Calculated properties

Compound  Space group  Theory  Result
trigonal SbTeCl  P3m1, trigonal  r²SCAN+rVV10  unit-cell volume 93.42 Å³; number of atoms in the cell 3
tetragonal Li2Cs2OIBr  I4mm, tetragonal  r2SCAN  unit cell volume 409.2 Å³; number of formula units Z 2; volume per atom 29.23 Å³
orthorhombic PtScSi  Pnma, orthorhombic  r2SCAN  cell volume V (12 atoms) 198.8 Å³; volume per atom 16.57 Å³
orthorhombic Ba5Sb9  Fdd2, orthorhombic  r²SCAN+rVV10  volume of the conventional unit cell (Z = 8) 4217 Å³
hexagonal MnY6Te2  P-62m, hexagonal  r2SCAN  volume of the unit cell (9 atoms) 251.0 Å³
tetragonal Ag3La2Ba2O8  I4/mmm, tetragonal  r2SCAN  cell volume 480.6 Å³; number of formula units Z 2
monoclinic Au5Pt  C2/m, monoclinic  PET-MAD-S 1.6 (machine-learned potential)  volume of the conventional unit cell 208.1 Å³; number of formula units Z 2; volume per atom 17.34 Å³
hexagonal Pb2GaFe3  P6/mmm, hexagonal  HSE12  unit-cell volume (Z = 1) 119.9 Å³